Simulation summary

## KBiW₂O₈ (C2/c), niobium on the tungsten site (NbW)
r²SCAN results
room-temperature width of the acceptor's emission band: 0.80 eV

## Pb₂TeO₅ (C2/c), thallium on the lead site (TlPb)
r²SCAN results
room-temperature width of the acceptor's emission band: 0.55 eV
defect's Huang-Rhys factor: 19.5